First-principles data

Calculations on InZnPS (R3m) (temperature: 300) with r2SCAN+rVV10 yield a κ<sub>ph</sub> ∥ c (300 K, BTE, r2SCAN) of 16.81 W m-1 K-1.
With DFT (r2SCAN), we obtain for AlGaAsP (Cc) (temperature: 300) a κ<sub>ph</sub> ∥ c (300 K, BTE, r2SCAN) of 34.04 W m-1 K-1.
Calculations on RhAsSe (P2<sub>1</sub>3) (temperature: 300) with DFT (r2SCAN) yield a κ<sub>ph</sub> ∥ c (300 K, BTE, r2SCAN) of 26.61 W m-1 K-1.
Calculations on AlSr<sub>3</sub>O<sub>4</sub>F (I4/mcm) with DFT (r2SCAN) yield a κ<sub>ph</sub> ∥ c (300 K, BTE, r2SCAN) of 1.77 W m-1 K-1.
Calculations on SnGeTeS (R3m) (temperature: 300) with r2SCAN+rVV10 yield a κ<sub>ph</sub> ∥ c (300 K, BTE, r2SCAN) of 1.16 W m-1 K-1.
With r2SCAN+rVV10, we obtain for thallium bismuth telluride (R3m) (temperature: 300) a κ<sub>ph</sub> ∥ c (300 K, BTE, r2SCAN) of 0.65 W m-1 K-1.
With r2SCAN+rVV10, we obtain for IrRhS<sub>3</sub> (R-3) (temperature: 300) a κ<sub>ph</sub> ∥ c (300 K, BTE, r2SCAN) of 24.67 W m-1 K-1.
With DFT (r2SCAN), we obtain for Pd<sub>2</sub>SeI<sub>2</sub> (P4<sub>1</sub>2<sub>1</sub>2) (temperature: 300) a κ<sub>ph</sub> ∥ c (300 K, BTE, r2SCAN) of 0.72 W m-1 K-1.
Calculations on GaZnAgTe<sub>3</sub> (C222<sub>1</sub>) (temperature: 300, grain: 20) with r2SCAN+rVV10 yield a κ<sub>ph</sub> ∥ c (300 K, BTE, r2SCAN) of 2.84 W m-1 K-1.
Calculations on In<sub>2</sub>SiTe (I-42d) (temperature: 300) with r2SCAN+rVV10 yield a κ<sub>ph</sub> ∥ c (300 K, BTE, r2SCAN) of 5.48 W m-1 K-1.
With DFT (r2SCAN), we obtain for GaZnAgSe<sub>3</sub> (C222<sub>1</sub>) (temperature: 300) a κ<sub>ph</sub> ∥ c (300 K, BTE, r2SCAN) of 1.80 W m-1 K-1.
With DFT (r2SCAN), we obtain for Mg<sub>2</sub>SeS (P-4m2) (temperature: 300, grain: 1) a κ<sub>ph</sub> ∥ c (300 K, BTE, r2SCAN) of 17.12 W m-1 K-1.
With DFT (r2SCAN), we obtain for chalcopyrite SnBeP<sub>2</sub> (temperature: 300) a κ<sub>ph</sub> ∥ c (300 K, BTE, r2SCAN) of 33.20 W m-1 K-1 and an increase in κ<sub>L</sub> from natural abundance to isotopically pure at 300 K in r2SCAN of 18.3 %.
With r2SCAN+rVV10, we obtain for Be2GeS4 (I-4) (temperature: 300) a κ<sub>ph</sub> ∥ c (300 K, BTE, r2SCAN) of 23.41 W m-1 K-1.
With r2SCAN+rVV10, we obtain for Zn<sub>3</sub>CdSb<sub>8</sub> (P2<sub>1</sub>) (temperature: 300) a κ<sub>ph</sub> ∥ c (300 K, BTE, r2SCAN) of 3.76 W m-1 K-1.
Calculations on CuLi$_{2}$Se$_{4}$Ta (P$\bar{4}$2m) (temperature: 300) with DFT (r2SCAN) yield a κ<sub>ph</sub> ∥ c (300 K, BTE, r2SCAN) of 7.25 W m-1 K-1.